[PBEsol] ZrSnS2Se2, freestanding sheet, biaxial strain ε_∥ = -0.5%: density of states within about 0.2 eV of the Fermi level = 0.159 states/eV per atom, energy relative to the unstrained cell = 0.515 meV/atom, mean in-plane stress, positive in tension = -0.386 N/m
[LAK] Ba2Pd (space group I4/mmm): computed band gap = 0.0 eV
[r2SCAN+rVV10] Rb3PaGe2Se6 (space group C2/m): energy above hull = 58 meV/atom, cohesive energy = 3.93 eV/atom, density = 5.20 g/cm³, formation energy with spin-orbit coupling = -1.126 eV/atom
[r2SCAN+rVV10] TiWS4 (space group P312): energy of formation = -1.2 eV per atom
[PBEsol] Na2TiO3, (001) film, about 8 Å thick, with K for the outermost Na: mean distance to the nearest neighbour = 1.977 Å, height between the outermost atoms = 8.167 Å, distance from a replaced site to the nearest atom of the rest of the film = 2.522 Å
[r2SCAN with spin–orbit coupling] AgNb(PO4)2 (space group C2/m), free holes (remark: The holes are so heavy that they may hop rather than move in bands, which the calculation assumes): Seebeck coefficient at 900 K (doping 1e+18 per cm³) = 811 μV/K, Seebeck coefficient at 900 K (doping 1e+19 per cm³) = 615 μV/K, Seebeck coefficient at 900 K (doping 1e+20 per cm³) = 416 μV/K, Seebeck coefficient at 900 K (doping 1e+21 per cm³) = 212 μV/K
[r2SCAN with HSE06 band edges] chalcopyrite CuGaS2, Cu self-interstitial (Cu_i), at the chemical potential limit most favorable to the defect (remark: further charges may be stable): formation energy with Fermi level at valence band top (charge +1) = 0.71 eV, formation energy with Fermi level at valence band top (charge -1) = 4.85 eV
[rVV10] Al2Ge (space group P-3m1): volume = 20 Å³ per atom
[r2SCAN] MoRh2Cu (space group I4/mmm): permittivity at 633 nm (ε1) = 7.4, permittivity at 633 nm (ε2) = 36
[MACE-MPA-0 (machine-learned potential)] Hf2TlN (space group R3m): volume = 17 Å³ per atom
[r2SCAN] Sm(IO3)3 (space group P21/c): electron mass (at 19° from [101]) = 3.2 m_e, electron mass (along b) = 3.5 m_e, electron mass (at 15° from [10−1]) = 6.3 m_e
[HSE06 with spin–orbit coupling] Ag2TiF6 (space group P42/mnm), holes (remark: The holes are so heavy that they may hop rather than move in bands, which the calculation assumes): highest power factor over relaxation time (300 K) = 9.3 ×10¹⁰ W/(m K² s), highest power factor over relaxation time (600 K) = 10 ×10¹⁰ W/(m K² s), highest power factor over relaxation time (900 K) = 9.6 ×10¹⁰ W/(m K² s)
[r2SCAN] ordered BaGe1.5Si0.5 (space group Fmmm): energy of formation = -0.5 eV per atom
[r2SCAN] Pd2Cu3Ag2 (space group C2/m): absorption of a small sphere in water (400 to 700 nm) = 23 μm²/μm³, absorption of a small sphere in water (700 to 1350 nm) = 5.0 μm²/μm³
[r2SCAN+rVV10] amorphous In92W8 oxide (remark: a learned potential made the glass): density = 7.019 g/cm³, Young's modulus = 107.368 GPa, mean coordination of the cations = 5.706, mean bond length = 2.143 Å, formation energy = -1.846 eV/atom
[r2SCAN] TeOF2 (space group P21) (remark: signs depend on the cell's orientation): electrons' part of the Pockels coefficient (r32) = 0.45 pm/V, electrons' part of the Pockels coefficient (r12) = 0.03 pm/V, electrons' part of the Pockels coefficient (r52) = -0.37 pm/V, electrons' part of the Pockels coefficient (r22) = 0.54 pm/V, electrons' part of the Pockels coefficient (r43) = 0.42 pm/V, electrons' part of the Pockels coefficient (r41) = -0.35 pm/V
[r2SCAN] YRhSb (space group Pnma): elastic constant (C11) = 169 GPa, elastic constant (C12) = 66.0 GPa, elastic constant (C13) = 72.6 GPa, elastic constant (C22) = 198 GPa, elastic constant (C23) = 132 GPa, elastic constant (C33) = 193 GPa
[r2SCAN+U] VSbO2 (space group C2/m): interband ε2 (3 eV) = 2.2, interband ε2 (5 eV) = 4.4
[rVV10] Fe3Pd2Pt2Ni (space group I4mm), 1/1 superlattice: computed band gap = 0.0 eV
[PBEsol] Ag2ZrCl6 (space group R-3) (remark: doubtful): mean electron mass = 1.42 electron masses
[r2SCAN] PdPtGe2 (space group Pmc21): electrons per atom (filled shells, Ge 4p) = 2.6, band centre from the Fermi level (filled shells, Ge 4p) = -4.34 eV
[r2SCAN] LaCu(SO4)2 (space group P-3m1) (remark: elastically unstable): elastic constant (C11) = 107 GPa, elastic constant (C12) = 78.7 GPa, elastic constant (C13) = 53.7 GPa, elastic constant (C33) = 89.7 GPa, elastic constant (C44) = -7.4 GPa, elastic constant (C14) = -6.0 GPa
[r2SCAN+rVV10] InSe2 (space group C2/m): hole density of states mass = 1.4 m_e, effective density of valence states at 300 K = 4.3e+19 per cm³, distance to the next valence band = 0.85 eV
[r2SCAN] MgSbH (space group P2/m): nearest neighbours (Mg–H) = 1.90 Å, nearest neighbours (Mg–Sb) = 2.96 Å
[r2SCAN] Mg5Au4In (space group P4/mmm): resistivity times mean free path along worst axis = 13.4 ×10⁻¹⁶ Ω m²
[r2SCAN] RaPd2P4 (space group I4/mmm), (211) surface plane: adsorption energy of whole H2S in r2SCAN = -0.48 eV
[r2SCAN+rVV10] Cs2Sn2Sb2Te (space group C2/m): states at the Fermi level = 0.26 per eV per atom
[r2SCAN] Ba4In6O13 (space group Iba2): strongest infrared line = 284 cm-1, strongest infrared line's intensity = 1315 km/mol, total infrared intensity = 15194 km/mol, highest polar longitudinal frequency = 731 cm-1
[r2SCAN+rVV10] RbAgNpTe3 (space group Cmcm): energy above hull = 1 meV/atom, cohesive energy = 3.74 eV/atom, density = 6.68 g/cm³, formation energy with spin-orbit coupling = -0.994 eV/atom
[r2SCAN+rVV10] BaAg2OsCl8 (space group P-1): electron mass (at 5° from a) = 6.4 m_e, electron mass (at 5° from the normal to the ab plane) = 15 m_e
[rVV10] MoOBr4 (space group I4), neutral O vacancy, 30-atom cell: net spin moment of the cell = 2 μB, largest spin moment on one atom = 0.443 μB
[r2SCAN] Ba2Pd6InGe (space group C2/m): field gradient Vzz (Ba) = 2.22 ×10²¹ V/m², field gradient's asymmetry (Ba) = 0.22, quadrupole coupling size (Ba) = 12.7 MHz, highest NQR line (Ba) = 6.38 MHz, field gradient Vzz (In) = -25.1 ×10²¹ V/m², field gradient's asymmetry (In) = 0.15